Calculated properties

Li vacancy in Li7NbO6 (R3) (site 9b at 0.02 0.73 0.56) was studied in r2SCAN with HSE06 band edges (remark: further charges may be stable; The perfect crystal gains by a distortion that a defect or a carrier set off in another calculation, so it is probably unstable at 0 K, and these numbers are for the undistorted form), where its unpaired electrons (charge 0) equals 1 and its unpaired electrons (charge -1) equals 0.00.
Within r2SCAN+rVV10 with HSE06 band edges, a native barium interstitial (Ba_{i}) in rock-salt BaS (Fm-3m) (remark: further charges may be stable) is found to have a unpaired electrons (charge +2) of 0.00 and a unpaired electrons (charge +1) of 1.
Within r2SCAN with HSE06 band edges, a substitutional carbon impurity at the oxygen site (C_{O}) in monoclinic BaSi2O5 (site 8f at 0.24 0.44 0.78) is found to have a unpaired electrons (charge +2) of 0.00, a unpaired electrons (charge +1) of 1, a unpaired electrons (charge 0) of 2, a unpaired electrons (charge -1) of 1 and a unpaired electrons (charge -2) of 0.00.
A substitutional phosphorus impurity at the sulfur site (P_{S}) in TmCsS2 (R-3m) was studied in r2SCAN+rVV10 with HSE06 band edges, where its unpaired electrons (charge +3) equals 0.00, its unpaired electrons (charge +2) equals 1, its unpaired electrons (charge +1) equals 0.00, its unpaired electrons (charge 0) equals 1 and its unpaired electrons (charge -1) equals 0.00.
Within r2SCAN with HSE06 band edges, a substitutional nickel impurity at the tin site (Ni_{Sn}) in SnZn2SiN4 (Pmn2_1) (remark: further charges may be stable) is found to have a unpaired electrons (charge +1) of 3, a unpaired electrons (charge 0) of 4, a unpaired electrons (charge -1) of 3 and a unpaired electrons (charge -2) of 2.
Within r2SCAN with HSE06 band edges, F on O's site in Zn3(AsO4)2 (P21/c) (site 4e at 0.28 0.64 0.47) is found to have a unpaired electrons (charge +1) of 0.00, a unpaired electrons (charge 0) of 1 and a unpaired electrons (charge -1) of 0.00.
Within r2SCAN with HSE06 band edges, a substitutional niobium impurity at the silicon site (Nb_{Si}) in MgSiAsP (Cc) is found to have a unpaired electrons (charge +1) of 0.00, a unpaired electrons (charge 0) of 1 and a unpaired electrons (charge -1) of 2.
Within r2SCAN with HSE06 band edges, Si on Sb's site in Ba2LaSbO6 (R-3) is found to have a unpaired electrons (charge +3) of 0.00, a unpaired electrons (charge +2) of 1, a unpaired electrons (charge 0) of 1 and a unpaired electrons (charge -1) of 0.00.
Within r2SCAN with HSE06 band edges, a substitutional nitrogen impurity at the oxygen site (N_{O}) in beta-Sr2SiO4 (site 4e at 0.29 0.0 0.57) is found to have a unpaired electrons (charge +3) of 0.00, a unpaired electrons (charge +2) of 1, a unpaired electrons (charge +1) of 0.00, a unpaired electrons (charge 0) of 1 and a unpaired electrons (charge -1) of 0.00.
A substitutional sulfur impurity at the oxygen site (S_{O}) in MoO3-II (site 2e at 0.6 0.25 0.18) was studied in r2SCAN+rVV10 with HSE06 band edges, where its unpaired electrons (charge +4) equals 0.00, its unpaired electrons (charge +3) equals 1, its unpaired electrons (charge +2) equals 0.00, its unpaired electrons (charge 0) equals 0.00 and its unpaired electrons (charge -1) equals 1.
A substitutional nitrogen impurity at the selenium site (N_{Se}) in In2SrSe4 (Fddd) (site 32h at 0.01 0.0 0.16) was studied in r2SCAN+rVV10 with HSE06 band edges, where its unpaired electrons (charge +2) equals 1, its unpaired electrons (charge +1) equals 0.00, its unpaired electrons (charge 0) equals 1 and its unpaired electrons (charge -1) equals 0.00.
Within r2SCAN with HSE06 band edges, Sr vacancy in Sr5Ge2N6 (C2/c) (site 8f at 0.16 0.41 0.72) (remark: further charges may be stable) is found to have a unpaired electrons (charge -1) of 1 and a unpaired electrons (charge -2) of 0.00.
A substitutional nitrogen impurity at the oxygen site (N_{O}) in Sr2Ge3O8 (C2/m) (site 4i at 0.09 0 0.4) was studied in r2SCAN with HSE06 band edges, where its unpaired electrons (charge +1) equals 0.00, its unpaired electrons (charge 0) equals 1 and its unpaired electrons (charge -1) equals 0.00.
Within r2SCAN with HSE06 band edges, F on O's site in Ba2WO3F4 (Cc) (site 4a at 0.06 0.41 0.18) is found to have a unpaired electrons (charge +1) of 0.00 and a unpaired electrons (charge 0) of 1.
A substitutional tin impurity at the bismuth site (Sn_{Bi}) in BiI3 (P-31m) was studied in r2SCAN+rVV10 with HSE06 band edges, where its unpaired electrons (charge +1) equals 0.00, its unpaired electrons (charge 0) equals 1 and its unpaired electrons (charge -1) equals 0.00.
Within r2SCAN with HSE06 band edges, Zr on Y's site in cubic Y2O3 (Ia-3) (site 8a at 0 0 0) (remark: further charges may be stable) is found to have a unpaired electrons (charge +1) of 0.00 and a unpaired electrons (charge 0) of 1.
A chlorine monovacancy (V_{Cl}) in AuAgCl4 (C2/c) (site 8f at 0.14 0.32 0.65) was studied in r2SCAN+rVV10 with HSE06 band edges, where its unpaired electrons (charge 0) equals 1 and its unpaired electrons (charge -1) equals 0.00.
Within r2SCAN with HSE06 band edges, a substitutional carbon impurity at the nitrogen site (C_{N}) in La3BO3N2 (Pnma) (site 4c at 0.24 0.25 0.3) is found to have a unpaired electrons (charge +2) of 1, a unpaired electrons (charge +1) of 0.00, a unpaired electrons (charge 0) of 1 and a unpaired electrons (charge -1) of 0.00.
Within r2SCAN+rVV10 with HSE06 band edges, a substitutional fluorine impurity at the iodine site (F_{I}) in Re6Se7I4 (R3c) (site 18b at 0.07 0.4 0.95) is found to have a unpaired electrons (charge 0) of 0.00 and a unpaired electrons (charge -1) of 1.
Within r2SCAN with HSE06 band edges, Al vacancy in GaAl2P3 (Cc) (site 4a at 0.5 0.08 0.5) (remark: further charges may be stable) is found to have a unpaired electrons (charge +1) of 0.00.
Sn on Tl's site in Li5TlO4 (P42/nmc) was studied in r2SCAN with HSE06 band edges (remark: further charges may be stable), where its unpaired electrons (charge +1) equals 0.00 and its unpaired electrons (charge 0) equals 1.
A substitutional magnesium impurity at the sodium site (Mg_{Na}) in Li3NaSiO4 (I4_1/a) was studied in r2SCAN with HSE06 band edges (remark: further charges may be stable), where its unpaired electrons (charge +1) equals 0.00 and its unpaired electrons (charge 0) equals 1.
Within r2SCAN with HSE06 band edges, Rh vacancy in HgRh2Se4 (Fd-3m) is found to have a unpaired electrons (charge +1) of 0.00, a unpaired electrons (charge -1) of 0.00, a unpaired electrons (charge -2) of 1 and a unpaired electrons (charge -3) of 0.00.
A substitutional tin impurity at the gallium site (Sn_{Ga}) in Ga4SiO8 (C2/m) (site 4i at 0.24 0 0.64) was studied in r2SCAN with HSE06 band edges (remark: further charges may be stable), where its unpaired electrons (charge +1) equals 0.00 and its unpaired electrons (charge 0) equals 1.